Simulation summary

Calculations on La2MgMnO6 (R-3) with r²SCAN+U yield a net magnetization of 0.0 μB per atom.
With r²SCAN with spin–orbit coupling, we obtain for Sc2Mn3Rh (P6_3/mmc) a net spin magnetization of 0.29 T.
Calculations on TaVCo (Amm2) with r2SCAN meta-GGA yield a net magnetization of 0.0 μB per atom.
Calculations on MnCoAl2 (I4/mmm) (double counting: fixed, bands: pbesol, kelvin: 600) with PBEsol+DMFT at 600 K with a fixed double counting yield a magnetic-ion share of the DMFT DOS at the gap edge where that share is smaller (0 if gapless or if a wide band sets the gap) of 0.00 %.
With r2SCAN meta-GGA, we obtain for AgH4F5 (I4_1/a) a hole mass parallel to the c-axis of 14 mₑ.
With HSE06 hybrid DFT, we obtain for SrAs (P-62m) a calculated minimum direct band gap of 1.52 eV and a calculated electronic band gap E_g with SOC included of 0.58 eV.
With r²SCAN+rVV10, we obtain for the (10-12) surface of cinnabar-type HgSe (P3221) (ending in Se over Hg) a γ_surf of 0.4 J/m2.
Calculations on Mg15Ti2O14NF4 (P2/m) with r2SCAN meta-GGA yield a G-modulus of 104 GPa and a Young's modulus of 252 GPa.
With r2SCAN meta-GGA, we obtain for Ir4Ga8B (I4_1/acd) a G-modulus of 84.6 GPa, a Young's modulus of 220 GPa, a Poisson ratio (ν) of 0.30, a mass per unit volume of 11.6 g/cm³, a bulk modulus of elasticity of 182 GPa and a universal anisotropic index of 0.06.
With r²SCAN+rVV10, we obtain for the NiS6F2(010) surface (C2/m) (terminated by F over 2 S, from the bulk band edges) an E_vac − E_CBM of 5.0 eV.
Calculations on RaFe2OS2 (Pmmn) with r²SCAN shifted to the HSE06 gap yield a direct absorption edge (α = 1 μm⁻¹) of 3.09 eV, a calculated absorption onset energy minus bandgap of 0.12 eV, a direct absorption edge (α = 10 μm⁻¹) of 3.30 eV, an α_dir(589 nm) of 0.00 per μm and a η_max of an ideal 0.5 μm thick solar cell (direct transitions only) of 3.5 %.
Calculations on Sr2AmMoO6 (P2_1/c) with r²SCAN+U yield an energy above the convex hull of 34 meV atom⁻¹, a mass per unit volume of 7.05 g/cm³ and a formation energy E_f calculated with spin–orbit coupling (SOC) of -2.910 eV atom⁻¹.
Calculations on SrAu2Br8 (I422) with r²SCAN+rVV10 yield a NN Au–Br separation of 2.46 Å and a NN Sr–Br separation of 3.16 Å.
Calculations on CsRbSn2P2 (P3m1) with r2SCAN meta-GGA yield a mass per unit volume of 4.39 g/cm³, an energy relative to competing phases of 18 meV atom⁻¹ and a cohesive energy E_c of 2.88 eV atom⁻¹.
Calculations on GdFeO3-type PrTiO3 with HSE06 hybrid DFT (remark: 4f levels left out) yield a calculated minimum direct band gap of 1.97 eV.
With r2SCAN meta-GGA, we obtain for LaH2At (Pmmn) a ΔE_f of -1.0 eV atom⁻¹.